DFT results

[PBE0] baddeleyite-type hafnium(IV) oxide, complex of Sn on the Hf site and Sn on the Hf site: E_bind ((Sn_{Hf}-Sn_{Hf})^{+} from Sn_{Hf}^{0} + Sn_{Hf}^{+}, positive means attraction) = 0.08 eV, E_bind ((Sn_{Hf}-Sn_{Hf})^{0} from Sn_{Hf}^{0} + Sn_{Hf}^{0}, positive means attraction) = 0.04 eV, E_bind ((Sn_{Hf}-Sn_{Hf})^{2-} from Sn_{Hf}^{2-} + Sn_{Hf}^{0}, positive means attraction) = 0.22 eV
[r2SCAN] Ta2Hf2CaSr2O12 (No. 1): E_f = -3.46 eV per atom
[r2SCAN] La4Ge3 (No. 220), neutral La self-interstitial, 28-atom cell: maximum host-atom displacement = 0.391 Å
[r2SCAN+rVV10] Cs2TiI2Cl4 (I4/mmm): E_f = -1.92 eV per atom
[r2SCAN + spin-orbit coupling] Ga2Mg3Se6 (No. 146), free holes: thermoelectric power at 900 K and a carrier density of 1e+18 cm⁻³ = 725 uV/K, thermoelectric power at 900 K and a carrier density of 1e+19 cm⁻³ = 527 uV/K, thermoelectric power at 900 K and a carrier density of 1e+20 cm⁻³ = 329 uV/K, thermoelectric power at 900 K and a carrier density of 1e+21 cm⁻³ = 133 uV/K
[r2SCAN+rVV10] C20H28N6O6S2 (No. 2): energy above the ground-state hull = 130 meV/atom, cohesive energy of the solid = 4.71 eV per atom, ρ = 1.46 g/cc
[r2SCAN] Sc3As2S (Immm), -2% biaxial strain in the (100) plane: lowest zone-center optical phonon frequency (negative if imaginary) = 123.8 cm⁻¹
[r2SCAN] Au6SrGe4 (No. 121): interband part of Im ε(ω) at a photon energy of 3 eV = 11, interband part of Im ε(ω) at a photon energy of 5 eV = 4.6
[Boltzmann equation in r2SCAN] ordered Mg0.5Zn3.5PdO5 (No. 115), temperature: 300, grain: 20: r2SCAN BTE lattice thermal conductivity at 300 K, averaged over x, y and z = 22.53 W/m-K, lowest directional κ_L at 300 K (r2SCAN, phonon BTE) = 12.40 W/m-K, lattice thermal conductivity anisotropy ratio κ_max/κ_min at 300 K (BTE, r2SCAN) = 2.23, ⟨Γ/ω⟩ (phonon BTE, r2SCAN, 300 K) = 0.72 %, off-diagonal share of the lattice thermal conductivity at 300 K from r2SCAN Boltzmann transport = 1.86 %, mean phonon thermal conductivity κ_ph at 300 K and 20 nm grain size calculated with the r2SCAN functional = 7.2 W/m-K
[vdW-DF-cx] Eu2ZnGe2OS6 (P-421m): E_f = -1.30 eV per atom
[r2SCAN+U] Mn2AcO6 (No. 162): bandgap calculated with spin–orbit coupling (SOC) = 0.00 eV
[r2SCAN] ordered Ba0.5Ca0.5Sn3 (No. 187) (remark: metallic, and in good metals electrons carry most of the heat): bulk-to-shear modulus ratio = 2.80, longitudinal acoustic velocity = 2.90 km s⁻¹, S-wave velocity V_S = 1.43 km s⁻¹, v_m = 1.60 km s⁻¹, Debye temperature θ_D = 154 K, theoretical minimum κ_L = 0.33 W/m-K
[r2SCAN+rVV10] Cs6SI2Cl2 (C2/m): E_f = -1.77 eV per atom
[r2SCAN] Fe14MnV (No. 65): vanadium 3d occupation number per atom = 3.9, V 3d-band center vs. E_F (occupied states) = -2.48 eV, manganese 3d occupation number per atom = 5.8, Mn 3d-band center vs. E_F (occupied states) = -2.02 eV, iron 3d occupation number per atom = 6.8, Fe 3d-band center vs. E_F (occupied states) = -2.37 eV
[r2SCAN] MgCrRh4In2 (P4/mmm): magnitude of the Cr quadrupole coupling constant = 1.51 MHz, highest zero-field quadrupole resonance frequency of the Cr nuclei = 0.862 MHz, EFG V_zz (Rh) = 2.27 ×10²¹ V/m², asymmetry parameter of the electric field gradient at Rh = 0.60
[r2SCAN] Hf3CeO8 (No. 2): Fröhlich polaron binding energy E_p (hole) = 287 meV